monoclinic Ca2Sn3O8 [C2/m], negative charge carriers (e⁻)
functional: r²SCAN + spin-orbit coupling
Seebeck coefficient at 300 K (doping 1e+18 per cm³): -368 μV/K
Seebeck coefficient at 300 K (doping 1e+19 per cm³): -181 μV/K
Seebeck coefficient at 300 K (doping 1e+20 per cm³): -53 μV/K

triclinic SrGe2O5 [P-1], negative charge carriers (e⁻)
functional: HSE06 + spin-orbit coupling
Seebeck coefficient at 300 K (doping 1e+18 per cm³): -357 μV/K
Seebeck coefficient at 300 K (doping 1e+19 per cm³): -172 μV/K
Seebeck coefficient at 300 K (doping 1e+20 per cm³): -49 μV/K

tetragonal BaDy2PdO5 [P4/mbm], hole-type charge carriers
functional: r²SCAN + spin-orbit coupling
Seebeck coefficient at 300 K (doping 1e+18 per cm³): 755 μV/K
Seebeck coefficient at 300 K (doping 1e+19 per cm³): 557 μV/K
Seebeck coefficient at 300 K (doping 1e+20 per cm³): 362 μV/K
Seebeck coefficient at 300 K (doping 1e+21 per cm³): 184 μV/K

rhombohedral MgPtO3 [R3c], hole-type charge carriers
functional: r²SCAN + spin-orbit coupling
remark: The undoped crystal's own electrons and holes change the coefficient by 10 μV/K or more up to 10¹⁸ per cm³ at 900 K, and the second set's often at heavier doping and lower temperature too. Those values hang on the gap, and on giving electrons and holes the same relaxation time. r2SCAN usually makes a gap too narrow. HSE06 gives these bands a gap of 2.71 eV
Seebeck coefficient at 300 K (doping 1e+18 per cm³): 692 μV/K
Seebeck coefficient at 300 K (doping 1e+19 per cm³): 494 μV/K
Seebeck coefficient at 300 K (doping 1e+20 per cm³): 299 μV/K
Seebeck coefficient at 300 K (doping 1e+21 per cm³): 124 μV/K

rhombohedral KHoS2 [R-3m], hole-type charge carriers
functional: r²SCAN + spin-orbit coupling
Seebeck coefficient at 300 K (doping 1e+18 per cm³): 496 μV/K
Seebeck coefficient at 300 K (doping 1e+19 per cm³): 304 μV/K
Seebeck coefficient at 300 K (doping 1e+20 per cm³): 152 μV/K
Seebeck coefficient at 300 K (doping 1e+21 per cm³): 47 μV/K

monoclinic Cu2MgSiTe3S [Cm], hole-type charge carriers
functional: HSE06 + spin-orbit coupling
Seebeck coefficient at 300 K (doping 1e+18 per cm³): 414 μV/K
Seebeck coefficient at 300 K (doping 1e+19 per cm³): 228 μV/K
Seebeck coefficient at 300 K (doping 1e+20 per cm³): 108 μV/K
Seebeck coefficient at 300 K (doping 1e+21 per cm³): 54 μV/K

monoclinic Ag2In2Se3S [C2], negative charge carriers (e⁻)
functional: r²SCAN + spin-orbit coupling
remark: The undoped crystal's own electrons and holes change the coefficient by 10 μV/K or more up to 10¹⁸ per cm³ at 900 K, and the second set's often at heavier doping and lower temperature too. Those values hang on the gap, and on giving electrons and holes the same relaxation time. r2SCAN usually makes a gap too narrow. HSE06 gives these bands a gap of 1.15 eV
Seebeck coefficient at 300 K (doping 1e+18 per cm³): -208 μV/K
Seebeck coefficient at 300 K (doping 1e+19 per cm³): -71 μV/K
Seebeck coefficient at 300 K (doping 1e+20 per cm³): -23 μV/K

monoclinic Sc2SnTe4 [C2/m], negative charge carriers (e⁻)
functional: HSE06 + spin-orbit coupling
Seebeck coefficient at 300 K (doping 1e+18 per cm³): -450 μV/K
Seebeck coefficient at 300 K (doping 1e+19 per cm³): -261 μV/K
Seebeck coefficient at 300 K (doping 1e+20 per cm³): -119 μV/K
Seebeck coefficient at 300 K (doping 1e+21 per cm³): -32 μV/K

orthorhombic Se [C222_1], hole-type charge carriers
functional: HSE06 + spin-orbit coupling
Seebeck coefficient at 300 K (doping 1e+18 per cm³): 534 μV/K
Seebeck coefficient at 300 K (doping 1e+19 per cm³): 342 μV/K
Seebeck coefficient at 300 K (doping 1e+20 per cm³): 190 μV/K
Seebeck coefficient at 300 K (doping 1e+21 per cm³): 95 μV/K

monoclinic YGaO3 [C2/c], negative charge carriers (e⁻)
functional: HSE06 + spin-orbit coupling
Seebeck coefficient at 300 K (doping 1e+18 per cm³): -382 μV/K
Seebeck coefficient at 300 K (doping 1e+19 per cm³): -193 μV/K
Seebeck coefficient at 300 K (doping 1e+20 per cm³): -59 μV/K

tetragonal MgCdZn2Se4 [I-42m], hole-type charge carriers
functional: r²SCAN + spin-orbit coupling
Seebeck coefficient at 300 K (doping 1e+18 per cm³): 522 μV/K
Seebeck coefficient at 300 K (doping 1e+19 per cm³): 329 μV/K
Seebeck coefficient at 300 K (doping 1e+20 per cm³): 157 μV/K
Seebeck coefficient at 300 K (doping 1e+21 per cm³): 54 μV/K

cubic MgO2, hole-type charge carriers
functional: HSE06 + spin-orbit coupling
Seebeck coefficient at 300 K (doping 1e+18 per cm³): 764 μV/K
Seebeck coefficient at 300 K (doping 1e+19 per cm³): 566 μV/K
Seebeck coefficient at 300 K (doping 1e+20 per cm³): 368 μV/K
Seebeck coefficient at 300 K (doping 1e+21 per cm³): 178 μV/K

tetragonal LaAgMo2O8 [I-4], negative charge carriers (e⁻)
functional: HSE06 + spin-orbit coupling
Seebeck coefficient at 300 K (doping 1e+18 per cm³): -626 μV/K
Seebeck coefficient at 300 K (doping 1e+19 per cm³): -428 μV/K
Seebeck coefficient at 300 K (doping 1e+20 per cm³): -233 μV/K
Seebeck coefficient at 300 K (doping 1e+21 per cm³): -61 μV/K

monoclinic MgB2O4 [C2/c], negative charge carriers (e⁻)
functional: HSE06 + spin-orbit coupling
Seebeck coefficient at 300 K (doping 1e+18 per cm³): -425 μV/K
Seebeck coefficient at 300 K (doping 1e+19 per cm³): -233 μV/K
Seebeck coefficient at 300 K (doping 1e+20 per cm³): -80 μV/K

tetragonal RbAl(NH2)4 [P4/n], negative charge carriers (e⁻)
functional: HSE06 + spin-orbit coupling
Seebeck coefficient at 300 K (doping 1e+18 per cm³): -384 μV/K
Seebeck coefficient at 300 K (doping 1e+19 per cm³): -195 μV/K
Seebeck coefficient at 300 K (doping 1e+20 per cm³): -59 μV/K

hexagonal KCa(CO3)F [P-6m2], hole-type charge carriers
functional: HSE06 + spin-orbit coupling
Seebeck coefficient at 300 K (doping 1e+18 per cm³): 644 μV/K
Seebeck coefficient at 300 K (doping 1e+19 per cm³): 445 μV/K
Seebeck coefficient at 300 K (doping 1e+20 per cm³): 247 μV/K
Seebeck coefficient at 300 K (doping 1e+21 per cm³): 66 μV/K